DFT results

C13H19ClO3 (space group P21, monoclinic) by r2SCAN+rVV10 → calculated electronic band gap 3.57 eV